Calculations on the Ba 3d5/2 core level of BaPtSi (P213) with HSE06 yield a XPS binding energy referenced to EF of 775.64 eV. With r2SCAN, we obtain for the Ge 3d core level of HfMoGe (Pnma) (reference: germanium, in space group 227) a XPS binding energy referenced to EF of 28.60 eV, a ΔBE of -0.76 eV, an initial-state contribution to the core-level shift of -0.53 eV and a screening correction to the initial-state core-level shift of -0.23 eV. With r2SCAN, we obtain for the Nb 3d core level of niobium hemicarbide (P-3m1) (reference: niobium, in space group 229) a XPS binding energy referenced to EF of 203.25 eV, a ΔBE of 0.95 eV, an initial-state contribution to the core-level shift of 0.80 eV and a screening correction to the initial-state core-level shift of 0.15 eV. With r2SCAN, we obtain for the Ga 2p core level of Zr6Pt7Ga16 (Fm-3m) (reference: gallium, in space group 64) a XPS binding energy referenced to EF of 1116.74 eV, a ΔBE of 0.34 eV, an initial-state contribution to the core-level shift of 0.26 eV and a screening correction to the initial-state core-level shift of 0.08 eV.